Calculated properties

According to r²SCAN+U, the bismuth iron indium oxide BiFe₂InO₆ (space group R3, no. 146) (300 K) has a lattice thermal conductivity of 4.5 W/(m K), an isotopically pure lattice thermal conductivity of 4.5 W/(m K), a lattice thermal conductivity in 100 nm grains of 2.7 W/(m K), a lattice thermal diffusivity of 1.6 mm²/s, an isochoric heat capacity of 2.83 MJ/(m³ K) and a heat capacity weighted anharmonic linewidth percent of frequency of 3.3.
According to r²SCAN+rVV10, Pb7SnTe8 (space group Fm-3m) (at 300 K) has a lattice thermal conductivity of 1.2 W/(m K), an isotopically pure lattice thermal conductivity of 1.2 W/(m K), a lattice thermal conductivity in 100 nm grains of 1.1 W/(m K), a lattice thermal diffusivity of 0.99 mm²/s, an isochoric heat capacity of 1.21 MJ/(m³ K) and a heat capacity weighted anharmonic linewidth percent of frequency of 6.6.
At the DFT-r2SCAN level, BaTaSbO₆ (space group P3̄1c, no. 163) (600 K) shows a lattice thermal conductivity (a) of 2.7 W/(m K), a lattice thermal conductivity (b) of 2.7 W/(m K) and a lattice thermal conductivity (c) of 1.3 W/(m K).
According to r²SCAN+U, SrNi₂TeO₆ (space group R3, no. 146) (600 K) has a lattice thermal conductivity (a) of 2.5 W/(m K), a lattice thermal conductivity (b) of 2.5 W/(m K) and a lattice thermal conductivity (c) of 2.4 W/(m K).
According to DFT-r2SCAN, La3NiGaS7 (space group P63) (at 300 K) has a lattice thermal conductivity of 1.8 W/(m K), an isotopically pure lattice thermal conductivity of 1.8 W/(m K), a lattice thermal conductivity in 100 nm grains of 1.2 W/(m K), a lattice thermal diffusivity of 1.1 mm²/s, an isochoric heat capacity of 1.68 MJ/(m³ K) and a heat capacity weighted anharmonic linewidth percent of frequency of 2.4.
According to r²SCAN+rVV10, BiSe₂ (bismuth diselenide) (space group C2/m, no. 12) (300 K) has a lattice thermal conductivity of 2.0 W/(m K), an isotopically pure lattice thermal conductivity of 2.0 W/(m K), a lattice thermal conductivity in 100 nm grains of 1.4 W/(m K), a lattice thermal diffusivity of 1.4 mm²/s, an isochoric heat capacity of 1.37 MJ/(m³ K) and a heat capacity weighted anharmonic linewidth percent of frequency of 3.1.
At the DFT-r2SCAN level, ZnTiTeO₆ (space group P3̄1c, no. 163) (300 K) shows a lattice thermal conductivity of 3.4 W/(m K), an isotopically pure lattice thermal conductivity of 3.4 W/(m K), a lattice thermal conductivity in 100 nm grains of 2.8 W/(m K), a lattice thermal diffusivity of 1.2 mm²/s, an isochoric heat capacity of 2.74 MJ/(m³ K) and a heat capacity weighted anharmonic linewidth percent of frequency of 2.9.
At the DFT-r2SCAN level, B19 TiAu (space group Pmma, no. 51) (300 K) (remark: metallic, and in good metals electrons carry most of the heat; the lattice part leaves out scattering by electrons, so may be too high) shows a lattice thermal conductivity (a) of 6.0 W/(m K), a lattice thermal conductivity (b) of 6.3 W/(m K) and a lattice thermal conductivity (c) of 4.3 W/(m K).
According to r²SCAN+rVV10, AlCl₃ (aluminum chloride) (space group C2/m, no. 12) (300 K) has a lattice thermal conductivity (a) of 9.9 W/(m K), a lattice thermal conductivity (b) of 9.7 W/(m K) and a lattice thermal conductivity (c) of 2.1 W/(m K).
According to r²SCAN+U, CaNiRuO6 (space group C2) (at 600 K) has a lattice thermal conductivity (a) of 3.3 W/(m K), a lattice thermal conductivity (b) of 2.8 W/(m K) and a lattice thermal conductivity (c) of 1.6 W/(m K).
At the DFT-r2SCAN level, the rubidium nickel sulfide Rb₂Ni₃S₄ (space group Fmmm, no. 69) (600 K) shows a lattice thermal conductivity of 1.5 W/(m K), an isotopically pure lattice thermal conductivity of 1.5 W/(m K), a lattice thermal conductivity in 100 nm grains of 1.3 W/(m K), a lattice thermal diffusivity of 0.81 mm²/s, an isochoric heat capacity of 1.81 MJ/(m³ K) and a heat capacity weighted anharmonic linewidth percent of frequency of 3.2.
According to r²SCAN+U, the nickel tantalum oxide Ni₄Ta₂O₉ (space group P3̄c1, no. 165) (600 K) has a lattice thermal conductivity of 4.0 W/(m K), an isotopically pure lattice thermal conductivity of 4.0 W/(m K), a lattice thermal conductivity in 100 nm grains of 2.9 W/(m K), a lattice thermal diffusivity of 1.1 mm²/s, an isochoric heat capacity of 3.63 MJ/(m³ K) and a heat capacity weighted anharmonic linewidth percent of frequency of 4.9.
At the DFT-r2SCAN level, CdSiN₂ (space group I4̄2d, no. 122) (600 K) shows a lattice thermal conductivity (a) of 11 W/(m K), a lattice thermal conductivity (b) of 11 W/(m K) and a lattice thermal conductivity (c) of 10 W/(m K).
At the DFT-r2SCAN level, the iron uranium sulfide FeU₂S₅ (space group C2/c, no. 15) (300 K) shows a lattice thermal conductivity (a) of 2.2 W/(m K), a lattice thermal conductivity (b) of 2.0 W/(m K) and a lattice thermal conductivity (c) of 2.7 W/(m K).
According to r²SCAN+rVV10, Ba6PdSe5 (space group C2/m) (at 300 K) has a lattice thermal conductivity of 4.6 W/(m K), an isotopically pure lattice thermal conductivity of 4.7 W/(m K), a lattice thermal conductivity in 100 nm grains of 3.1 W/(m K), a lattice thermal diffusivity of 4.0 mm²/s, an isochoric heat capacity of 1.14 MJ/(m³ K) and a heat capacity weighted anharmonic linewidth percent of frequency of 0.96.
At the DFT-r2SCAN level, Ba2In2O5 (space group Ima2) (at 300 K) shows a lattice thermal conductivity of 2.8 W/(m K), an isotopically pure lattice thermal conductivity of 2.8 W/(m K), a lattice thermal conductivity in 100 nm grains of 1.9 W/(m K), a lattice thermal diffusivity of 1.3 mm²/s, an isochoric heat capacity of 2.09 MJ/(m³ K) and a heat capacity weighted anharmonic linewidth percent of frequency of 3.3.
According to DFT-r2SCAN, YbMoO₄Cl (space group P1̄, no. 2) (600 K) has a lattice thermal conductivity of 1.4 W/(m K), an isotopically pure lattice thermal conductivity of 1.4 W/(m K), a lattice thermal conductivity in 100 nm grains of 1.2 W/(m K), a lattice thermal diffusivity of 0.62 mm²/s, an isochoric heat capacity of 2.26 MJ/(m³ K) and a heat capacity weighted anharmonic linewidth percent of frequency of 6.6.
At the DFT-r2SCAN level, Ga₂GeS (space group I4̄2d, no. 122) (600 K) shows a lattice thermal conductivity (a) of 4.3 W/(m K), a lattice thermal conductivity (b) of 4.3 W/(m K) and a lattice thermal conductivity (c) of 4.3 W/(m K).
At the DFT-r2SCAN level, BiCu2O2(AsO4) (space group Pnma) (at 300 K) shows a lattice thermal conductivity of 2.9 W/(m K), an isotopically pure lattice thermal conductivity of 2.9 W/(m K), a lattice thermal conductivity in 100 nm grains of 2.3 W/(m K), a lattice thermal diffusivity of 1.1 mm²/s, an isochoric heat capacity of 2.58 MJ/(m³ K) and a heat capacity weighted anharmonic linewidth percent of frequency of 1.9.
At the DFT-r2SCAN level, the silver gold indium oxide AgAuIn₂O₄ (space group P6̄m2, no. 187) (600 K) shows a lattice thermal conductivity (a) of 8.3 W/(m K), a lattice thermal conductivity (b) of 8.3 W/(m K) and a lattice thermal conductivity (c) of 9.7 W/(m K).
At the DFT-r2SCAN level, Sr₂CuO₃ (distrontium cuprate) (space group Immm, no. 71) (600 K) shows a lattice thermal conductivity (a) of 3.6 W/(m K), a lattice thermal conductivity (b) of 4.9 W/(m K) and a lattice thermal conductivity (c) of 4.3 W/(m K).
At the DFT-r2SCAN level, CaAg2P4O12 (space group P4/nbm) (at 300 K) shows a lattice thermal conductivity (a) of 1.7 W/(m K), a lattice thermal conductivity (b) of 1.7 W/(m K) and a lattice thermal conductivity (c) of 1.7 W/(m K).
According to DFT-r2SCAN, TaRu₇ intermetallic (space group P6̄m2, no. 187) (600 K) (remark: metallic, and in good metals electrons carry most of the heat; by r2SCAN, their part is 31 W/(m K) at 300 K; the lattice part leaves out scattering by electrons, so may be too high) has a lattice thermal conductivity of 6.1 W/(m K), an isotopically pure lattice thermal conductivity of 6.5 W/(m K), a lattice thermal conductivity in 100 nm grains of 5.0 W/(m K), a lattice thermal diffusivity of 2.1 mm²/s, an isochoric heat capacity of 2.91 MJ/(m³ K) and a heat capacity weighted anharmonic linewidth percent of frequency of 0.81.
According to DFT-r2SCAN, Na2Pr4O2Cl9 (space group P21/m) (at 300 K) has a lattice thermal conductivity (a) of 0.53 W/(m K), a lattice thermal conductivity (b) of 0.93 W/(m K) and a lattice thermal conductivity (c) of 0.48 W/(m K).
At the r²SCAN+U level, MnCrGeO6 (space group P42nm) (at 300 K) shows a lattice thermal conductivity of 25 W/(m K), an isotopically pure lattice thermal conductivity of 25 W/(m K), a lattice thermal conductivity in 100 nm grains of 14 W/(m K), a lattice thermal diffusivity of 8.0 mm²/s, an isochoric heat capacity of 3.08 MJ/(m³ K) and a heat capacity weighted anharmonic linewidth percent of frequency of 0.99.
According to DFT-r2SCAN, PbCdOCl₂ (space group P2₁/c, no. 14) (300 K) has a lattice thermal conductivity (a) of 0.73 W/(m K), a lattice thermal conductivity (b) of 0.64 W/(m K) and a lattice thermal conductivity (c) of 1.3 W/(m K).
At the DFT-r2SCAN level, ZrF₄ (zirconium tetrafluoride) (space group P4₂/m, no. 84) (600 K) shows a lattice thermal conductivity of 2.7 W/(m K), an isotopically pure lattice thermal conductivity of 2.7 W/(m K), a lattice thermal conductivity in 100 nm grains of 2.5 W/(m K), a lattice thermal diffusivity of 0.83 mm²/s, an isochoric heat capacity of 3.24 MJ/(m³ K) and a heat capacity weighted anharmonic linewidth percent of frequency of 6.0.
At the r²SCAN+rVV10 level, HgCdTe2 (space group Pmn21) (at 300 K) shows a lattice thermal conductivity of 0.67 W/(m K), an isotopically pure lattice thermal conductivity of 0.67 W/(m K), a lattice thermal conductivity in 100 nm grains of 0.54 W/(m K), a lattice thermal diffusivity of 0.57 mm²/s, an isochoric heat capacity of 1.17 MJ/(m³ K) and a heat capacity weighted anharmonic linewidth percent of frequency of 6.4.
According to DFT-r2SCAN, MgSO₄ (magnesium sulfate) (space group Cmcm, no. 63) (300 K) has a lattice thermal conductivity (a) of 13 W/(m K), a lattice thermal conductivity (b) of 7.9 W/(m K) and a lattice thermal conductivity (c) of 7.1 W/(m K).
According to DFT-r2SCAN, Nd₂Sn₂O₇ (neodymium stannate) (space group Fd3̄m, no. 227) (600 K) has a lattice thermal conductivity of 3.0 W/(m K), an isotopically pure lattice thermal conductivity of 3.0 W/(m K), a lattice thermal conductivity in 100 nm grains of 2.1 W/(m K), a lattice thermal diffusivity of 1.0 mm²/s, an isochoric heat capacity of 2.85 MJ/(m³ K) and a heat capacity weighted anharmonic linewidth percent of frequency of 5.8.
According to DFT-r2SCAN, Ba₃Ir(CN)₃ (space group P6₃/m, no. 176) (300 K) has a lattice thermal conductivity (a) of 1.5 W/(m K) and a lattice thermal conductivity (b) of 1.5 W/(m K).
At the DFT-r2SCAN level, Ru2HfSi (space group Fm-3m) (at 300 K) shows a lattice thermal conductivity of 16 W/(m K), an isotopically pure lattice thermal conductivity of 18 W/(m K), a lattice thermal conductivity in 100 nm grains of 11 W/(m K), a lattice thermal diffusivity of 6.2 mm²/s, an isochoric heat capacity of 2.62 MJ/(m³ K) and a heat capacity weighted anharmonic linewidth percent of frequency of 0.56.